Simulation summary

r²SCAN run on InPuOS2 (P4/nmm) finished: density of states at the Fermi energy including spin-orbit interaction = 0.52 per eV per atom
r²SCAN run on gadolinium scandate (Pnma), at 300 K finished: ω at 50% κ_ph accumulation = 56 cm-1, ω at 90% κ_ph accumulation = 258 cm-1